| compound | space group | case | functional | remark | result |
|---|---|---|---|---|---|
| Ca2NiRhSn4 | Amm2 | - | DFT (r2SCAN) | - | real part of the dielectric constant at a wavelength of 633 nm 1.6; absorptive part ε2 of the complex permittivity for 633 nm light 15 |
| double perovskite Ba2MgTeO6 | - | (100) face, O-terminated, with 2 Ba beneath, from the bulk band edges | DFT (r2SCAN) | - | surface ionization energy 4.15 eV |
| Ag2HgGeTeSe3 | Cm | - | the study of doping limits (r²SCAN+rVV10, against HSE06's band edges) | - | n-type doping limit below the conduction band minimum -0.11 eV; E_pin(p-type) − E_VBM 0.15 eV; lower of the two doping limits, each measured into the gap from its band edge -0.11 eV |
| S4I2O15 | P1 | electron carriers | r²SCAN + spin-orbit coupling | - | Seebeck coefficient at 900 K and a carrier concentration of 1e+18 cm⁻³ -738 μV K⁻¹; Seebeck coefficient at 900 K and a carrier concentration of 1e+19 cm⁻³ -540 μV K⁻¹; Seebeck coefficient at 900 K and a carrier concentration of 1e+20 cm⁻³ -340 μV K⁻¹; Seebeck coefficient at 900 K and a carrier concentration of 1e+21 cm⁻³ -132 μV K⁻¹ |
| Zr2BiAs | R-3m | - | PET-MAD-S 1.6 (machine-learned potential) | - | stiffness matrix element C44 60.88 GPa; ν (Hill average) 0.299; polycrystalline longitudinal sound velocity 4.266 km/s; polycrystalline shear wave velocity 2.285 km/s; elastic Debye temperature θD 266.1 K |
| F-43m InSb(100) on I-42d ZnSnSb2(100), fit 3 | - | - | r²SCAN+rVV10 with HSE06 band edges | not checked against measurements | valence band step from the substrate to the film -0.14 eV; conduction band step from the substrate to the film -0.42 eV |
| NaLiHgTe2 | C2/m | - | r²SCAN+rVV10 shifted to the HSE06 gap | - | refractive index at 589 nm normal to the bc plane 3.00; refractive index for 589 nm light polarised parallel to the c-axis 3.45; refractive index along the b axis at 589 nm 3.54 |
| RbAl(NH2)4 | P4/n | - | r²SCAN+rVV10 | - | absolute value of the nuclear quadrupole coupling constant of aluminum 2.74 MHz; highest-frequency Al NQR line 0.823 MHz; electric field gradient Vzz at N -6.73 ×10²¹ V/m²; nitrogen electric field gradient (EFG) asymmetry parameter 0.74; absolute value of the nuclear quadrupole coupling constant of nitrogen 3.32 MHz; highest-frequency N NQR line 3.10 MHz |
| SnIrTe | P21/c | - | DFT (r2SCAN) | - | hole effective mass at 12° from the a axis 0.17 m₀; hole mass along the b-axis 0.48 m₀; hole effective mass at 12° from the normal to the ab plane 0.92 m₀ |
| Al4Pb | I4/m | - | hybrid DFT (HSE06) | - | lowest optical phonon frequency at Γ (imaginary shown as negative) 90.22 cm⁻¹ |
| BaB2C2 | I4/mcm | - | r²SCAN shifted to the HSE06 gap | - | calculated E_onset − Eg 1.04 eV; optical absorption edge at 10 μm⁻¹ (direct transitions only) 1.55 eV; direct-transition absorption coefficient α(589 nm) 37 per μm; ideal solar conversion efficiency of a 0.5 micron thick PV cell without phonon-assisted absorption 4.8 % |
| BaNiRhSb2 | I-4m2 | - | DFT (r2SCAN) | - | average volume per atom 24.1 Å3/atom |
| ilmenite-type CaSnO3 | - | +1% biaxial strain parallel to (0001) | DFT (PBEsol) | - | calculated smallest valence-to-conduction band gap at the same k-point 3.181 eV |
| Ba2CuMgCr2F14 | C2/c | - | r²SCAN+U | - | average volume per atom 13.0 Å3/atom |
| Ag2GaTe3 | Cc | - | r²SCAN+rVV10 | - | ΔEf -0.17 eV per atom |
| ZrNbSe3Te | Pm | -3% biaxial strain in the (001) plane | rVV10 | - | density of electronic states g(E) within roughly 0.4 eV on either side of the Fermi level 0.524 states/eV per atom; elastic strain energy 18.24 meV atom⁻¹; average in-plane normal stress (+ tensile, − compressive) -3.947 GPa |
| TcO2F3 | P-1 | - | r²SCAN+rVV10 | - | stiffness matrix element C11 25.5 GPa; stiffness matrix element C12 6.5 GPa; stiffness matrix element C13 12.1 GPa; stiffness matrix element C22 37.4 GPa; stiffness matrix element C23 12.0 GPa; stiffness matrix element C33 29.2 GPa |
| bilayer with MoSi2N4 on top of GaS | - | - | HSE06 with r²SCAN's spin-orbit shift | - | calculated band gap Eg of the bottom layer 3.30 eV; calculated band gap Eg of the top layer 2.40 eV |
| CrNb5Se8 | Pm | - | DFT (r2SCAN) | - | calculated energy gap 0.00 eV |
| Ba5PtAg2O | Cmc2_1 | - | hybrid DFT (HSE06) | - | calculated energy gap 0.00 eV |
| BiInS3 | Pnma | - | r²SCAN+rVV10 | - | effective mass of electrons along the crystallographic b axis 0.25 m₀; effective electron mass in the c direction 0.41 m₀; me* along a 1.2 m₀ |
| antifluorite Mg2Si | - | (110) face, Mg2Si-terminated, with Mg2Si beneath, from the bulk band edges | DFT (r2SCAN) | - | E_vac − E_CBM 3.59 eV |
| La2RhTe | R-3m | - | r²SCAN+rVV10 | - | DOS at the Fermi level (SOC included) 0.64 per eV per atom |
| Rb2BeGeO4 | Fddd | - | DFT (r2SCAN) | - | calculated minimum direct band gap 4.37 eV |